Simulation summary

Na1 P2 S6 V1 [Fdd2]
functional: r2SCAN shifted to the HSE06 gap
n$_a$(589 nm): 2.20
RI at 589 nm (along b): 2.28
c-axis refractive index at 589 nm: 2.42

K3As2Br6Cl3 [P-3m1]
functional: r2SCAN+rVV10 shifted to the HSE06 gap
RI at 589 nm (polarization ⊥ c): 2.36
c-axis refractive index at 589 nm: 2.33